First-principles data

| Formula | Space group | Case | Method | Remark | Result |
|---|---|---|---|---|---|
| Mn4BiLaO12 | P-31m, No. 162 | - | r2SCAN+U | - | bulk modulus B_0 173 GPa |
| LiTlNbCl6 | P-31c | - | r2SCAN+rVV10 shifted to the HSE06 gap | - | refractive index n (λ → ∞) 1.97; electronic part of the relative permittivity (ε_el) 3.89; refractive index at a wavelength of 589 nm 1.87; Δn (long-wavelength limit) 0.023; birefringence at 589 nm 0.151; E_onset (direct absorption, α = 1/μm) 1.58 eV |
| MoV2TaO6 | R3, No. 146 | - | r2SCAN+U | - | average net Bader charge per Ta atom 2.92 e; average net Bader charge per V atom 1.58 e; average net Bader charge per Mo atom 1.92 e; average net Bader charge per O atom -1.33 e |
| Ir2Rh2FeY2B4 | Fmmm, No. 69 | - | r²SCAN | - | Y-4d N(E_F) per eV per Y atom 0.27; Fe-3d N(E_F) per eV per Fe atom 0.49; Rh-4d N(E_F) per eV per Rh atom 0.12; Ir-5d N(E_F) per eV per Ir atom 0.11; B-2p N(E_F) per eV per B atom 0.075 |
| Fe2Ti3SbP6O24 | P1, No. 1 | - | r2SCAN+U | - | distance to the convex hull 53 meV atom⁻¹; crystal density 3.51 g/cm³; ΔH_f (incl. SOC) -2.518 eV/atom |
| In2Sr3Ge4 | C2/m, No. 12 | - | r²SCAN | - | shear modulus of elasticity 28.2 GPa; Young modulus 70.5 GPa; Poisson's ratio (μ) 0.25; crystal density 5.40 g/cm³; bulk modulus of elasticity 46.2 GPa; A^U 0.68 |
| RuPu3Cs2O12 | C2/m, No. 12 | - | r²SCAN | - | total magnetic moment per atom 0.56 μB per atom |
| TaAgSb2S6 | P21, No. 4 | - | r2SCAN+rVV10 | - | crystal density 5.27 g/cm³; energy above the lowest-energy combination of other phases 68 meV atom⁻¹; crystal binding energy relative to isolated atoms 4.05 eV/atom |
| YAl3N4 | Cm | holes | HSE06+SOC | - | (S²σ/τ)_max at room temperature 11 ×10¹⁰ W/(m K² s); (S²σ/τ)_max at T = 600 K 19 ×10¹⁰ W/(m K² s); (S²σ/τ)_max at T = 900 K 26 ×10¹⁰ W/(m K² s) |
| Ir5ScY4 | P4/mmm, No. 123 | - | r²SCAN | - | heat of formation -0.90 eV/atom |
| AlCoF5 (010) | Immm, No. 71 | - | r²SCAN | - | E_surf 0.79 J/m2 |
| TiAl (110) (P4/mmm) on top of InSb (100) (F-43m) | - | - | r2SCAN+rVV10 | - | minimum distance across the interface d_min 2.68 angstrom; interfacial dipole energy -0.28 eV |
| Ba2Te3 | P-1 | at 300 K | r2SCAN+rVV10 | - | κ_L ∥ a (within one 100 nm grain) 0.96 W m⁻¹ K⁻¹; phonon thermal conductivity in the b direction inside one 100 nm grain 0.97 W m⁻¹ K⁻¹; intragrain lattice thermal conductivity along c for a grain size of 100 nm 0.81 W m⁻¹ K⁻¹ |
| Ta4InBi3O16 | P1, No. 1 | - | r²SCAN | - | largest principal value of the r2SCAN BTE lattice thermal conductivity tensor at room temperature 1.87 W m⁻¹ K⁻¹ |
| Mn3Fe | Immm | - | r²SCAN | - | total magnetic moment per atom 0.00 μB per atom |
| GeSi4C5 | I-4m2, No. 119 | - | GGA-PBEsol | doubtful | CBM effective mass 0.29 m₀ |